Calculations on SrCaAu2Sb2 (P-3m1) with r²SCAN+rVV10 yield a shear modulus of 31.6 GPa, a tensile modulus of 80.4 GPa, a lateral contraction ratio ν of 0.27, a ρ_calc of 8.04 g/cm^3, a bulk modulus under hydrostatic loading of 52.4 GPa and a universal elastic anisotropy index of 0.83.
Calculations on the YIn/N-terminated diamond (001) contact with r²SCAN with HSE06 band edges (remark: this method failed its lab check) yield a barrier height ΦBn of 3.35 eV and a barrier height ΦBp of 1.95 eV.
With DFT-PBEsol, we obtain for Ba2LaAsO6 (C2/m) a G_VRH of 62.03 GPa, a Young's modulus E in the Hill approximation of 162.0 GPa, a polycrystalline Poisson's ratio ν (Hill average) of 0.305, a speed of sound (longitudinal, polycrystalline) of 5.781 km/s and a polycrystalline shear wave velocity of 3.060 km/s.
With HSEsol, we obtain for In2PdNi (P4/mmm) (applied [001]–[100] shear of +2.25%) an electronic density of states near the Fermi level (within about 0.2 eV) of 0.315 states/eV per atom, an average vF of 9.640 10⁵ m/s, a ΔE vs. the undeformed cell of 1.908 meV atom⁻¹ and a shearing stress of 1.552 GPa.